Computed values

Calculations on Cr₂NiS₄ (#227) with LDA (VWN) yield a magnetic moment of 4.10 μB/formula unit.
Calculations on caesium hexafluorosilicate (#225) with r2SCAN+rVV10 yield a magnetic moment of 0.00 μB/formula unit.
Calculations on AsBa₂LaO₈Zr₃ (#129) with DFT (r2SCAN) yield a magnetic moment per formula unit of 0.00 μB.
Calculations on B₃Cd₄GdO₁₀ (#8) with rev-vdW-DF2 yield a net moment of 7.00 μB/formula unit.
With DFT (r2SCAN), we obtain for RuSb₂Sc₆ (#189) (remark: the magnetic order is undecided) a magnetic moment per formula unit of 0.59 μB.
With DFT-PBEsol, we obtain for BiPdTa₆ (#63) a net moment of 0.00 μB/formula unit.
With DFT-PBEsol, we obtain for FeNi₅Pd₂ (#139) a magnetic moment per formula unit of 6.41 μB.
With DFT (r2SCAN), we obtain for Al₂Hf₄NbTa (#38) a net moment per formula unit of 0.00 μB.
With DFT (r2SCAN), we obtain for Gd₂O₆W (#68) a net magnetic moment per f.u. of 0.00 μB.
With DFT-PBEsol, we obtain for Ti2Fe2Ir2ZnSi (R-3m) a net magnetic moment of 0.00 μB per formula unit.
Calculations on Cr₃Se₈Te (#164) with rev-vdW-DF2 (remark: another spin order may be lower) yield a net magnetic moment per f.u. of 6.74 μB.
With hybrid DFT (HSE06), we obtain for In₈P₇S₈SbZn₈ (#1) a magnetic moment of 0.00 μB per formula unit.
With vdW-DF, we obtain for tetragonal BFO a total magnetic moment per formula unit of 0.00 μB.
With vdW-DF-C09, we obtain for MgSnTe₄Ti (#160) a net magnetic moment per f.u. of 0.30 μB.
Calculations on GeSi₃ (#164) with r2SCAN+rVV10 yield a total spin moment per formula unit of 0.00 μB.
Calculations on B₈FeMo₆V (#8) with DFT-PBEsol (remark: another spin order may be lower) yield a magnetic moment per formula unit of 1.83 μB.
Calculations on cubic LaFeO3 (Pm-3m) with DFT-PBEsol (remark: another spin order may be lower) yield a total spin moment of 2.71 μB per formula unit.
Calculations on Mn₃RuSb₄ (#164) with r2SCAN+rVV10 yield a net moment per formula unit of 0.00 μB.
With DFT (r2SCAN), we obtain for MgO₆SrTaY (#4) a net moment of 0.00 μB/formula unit.
With DFT (r2SCAN), we obtain for Al₂SmZn₂ (#139) (remark: 4f moments left out) a magnetic moment per formula unit of 0.00 μB.
With r2SCAN+U+rVV10, we obtain for Ba2CuF6 (Cmce) (remark: the magnetic order is undecided) a magnetic moment per formula unit of 1.00 μB.
With DFT (r2SCAN), we obtain for Li₂SbZn (#216) a magnetic moment per formula unit of 0.00 μB.
With DFT (r2SCAN), we obtain for GaMnNiPt (#216) a total magnetic moment of 4.71 μB/formula unit.
Calculations on B₃C₁₂N₃PSr₂ (#150) with DFT (r2SCAN) yield a net magnetic moment per f.u. of 0.00 μB.
With PBEsol+SOC, we obtain for CuNi (#59) a total magnetic moment of 0.23 μB per formula unit.
With r2SCAN+rVV10, we obtain for AgCuHgPbTe₄ (#82) a magnetic moment of 0.00 μB/formula unit.
Calculations on Au₂Cu₃O₆ (#5) with DFT (r2SCAN) yield a net magnetisation of 0.00 μB per formula unit.
Calculations on Cu₃Ga₈Pd (#123) with MS2 yield a net moment of 0.00 μB/formula unit.
With r2SCAN+rVV10, we obtain for CuFeCl4 (P-42c) a magnetic moment per formula unit of 0.00 μB.
Calculations on IrFe2Ni (P3m1) with DFT (r2SCAN) (remark: another spin order may be lower) yield a total magnetic moment per formula unit of 7.00 μB.
Calculations on Li2PdCrO4 (C2/m) with DFT (r2SCAN) yield a net moment per formula unit of 0.00 μB.
With DFT (r2SCAN), we obtain for Mo2Co (Fm-3m) (remark: not the ground state; doubtful) a total spin moment per formula unit of 1.45 μB.